Computed values

According to DFT-LDA, Ge7Si3 [R3m, No. 160] has a cell volume V (hexagonal axes) of 632.3 Å³, a number of atoms in the cell of 30 and a volume per atom of 21.08 Å³.
At the r²SCANh level, cubic Sn2Bi2O7 shows a cell volume V of 1188 Å³ and a number of atoms in the cell of 88.
At the HSE06 hybrid DFT level, In2CuPd2Ti [P-3m1, No. 164] shows a cell volume V (Z = 1) of 99.72 Å³.
According to r²SCAN+U, Cr2TlF6 [C2, No. 5] has a cell volume V of 623.9 Å³ and a number of formula units Z of 4.
At the r2SCAN meta-GGA level, PuNpSr2O6 [P21/c, No. 14] shows a cell volume V (Z = 2) of 315.4 Å³ and a volume per atom of 15.77 Å³.
According to HSE06 hybrid DFT, Zr2SrBaO6 [Imm2, No. 44] has a cell volume V (20 atoms) of 285.7 Å³.
At the rVV10 level, CB4Cl6O [R3m, No. 160] shows a cell volume V (hexagonal axes) of 748.7 Å³ and a number of formula units Z of 3.
According to PET-OMat-S (machine-learned potential), Y2Co4SiGeAs2 [Amm2] has a cell volume V of 310.6 Å³ and a number of formula units Z of 2.
At the DFT (PBEsol) level, BiSn3InAu3 [Pmmm, No. 47] shows a cell volume V of 194.9 Å³ and a number of atoms in the cell of 8.
At the r2SCAN meta-GGA level, Ni4TiAs2 [P42/mnm, No. 136] shows a cell volume V of 177.0 Å³ and a number of atoms in the cell of 14.
At the r2SCAN meta-GGA level, Li2BeGeO4 [I-4] shows a cell volume V of 149.0 Å³, a number of atoms in the cell of 16 and a volume per atom of 9.310 Å³.
According to PET-MAD-S 1.6 (machine-learned potential), HfAg2MgTe4 [I-42m, No. 121] has a cell volume V (16 atoms) of 533.7 Å³.
At the MACE-MPA-0 (machine-learned potential) level, Pd2Co [C2/m, No. 12] shows a cell volume V (12 atoms) of 169.9 Å³ and a volume per atom of 14.15 Å³.
According to PET-MAD-S 1.6 (machine-learned potential), V3Nb2C5 [I4/mmm] has a cell volume V of 201.1 Å³ and a number of atoms in the cell of 20.
At the r²SCAN+rVV10 level, C6H8ClCuN2 [C2/c, No. 15] shows a cell volume V of 1426 Å³ and a number of atoms in the cell of 144.
According to vdW-DF, 1T-TiSe2 [P-3m1] has a cell volume V of 73.54 Å³ and a number of atoms in the cell of 3.